Computed values

Crystal	Symmetry	Case	Method	Remark	Magnetic moment per atom [μ_B/atom]
IrNi$_{4}$	I4/m	-	DFT (r2SCAN)	-	0.8
Mn$_{23}$B$_{6}$	Fm$\bar{3}$m	-	DFT (r2SCAN)	the magnetic order is undecided	0.2
Sr8In2Ga	C2/m	-	DFT (r2SCAN)	-	0.1
VOCl	Pmmn	-	hybrid DFT (HSE06)	in its own antiferromagnetic order	0.0
PuInMgCl$_{6}$	P$\bar{3}$1c	-	r2SCAN+rVV10	-	0.6
Li4RhSnO6	C2	-	DFT (r2SCAN)	-	0.0
PuO(AsO4)	C2/c	-	DFT (r2SCAN)	-	0.0
SeO2	P42/mbc	-	r2SCAN+rVV10	-	0.0
InScBa$_{3}$N$_{4}$	C2/c	-	r2SCAN+rVV10	-	0.0
AgSr$_{4}$	Pm$\bar{3}$m	-	DFT (r2SCAN)	-	0.0
NaBa3SiS3	I-43m	-	DFT (r2SCAN)	-	0.0
Cd$_{3}$RhNa	Cmmm	-	DFT (r2SCAN)	-	0.0
Ga$_{2}$Ni$_{9}$Ti	P4/mmm	-	DFT (r2SCAN)	-	0.1
Tl$_{2}$MoNaF$_{6}$	Fm$\bar{3}$m	+2% biaxial strain in the (111) plane	EV93	-	0.3
BeF$_{2}$	C2/m	-	r2SCAN+rVV10	-	0.0
FeLiCl$_{6}$	P$\bar{1}$	-	optPBE-vdW	-	0.0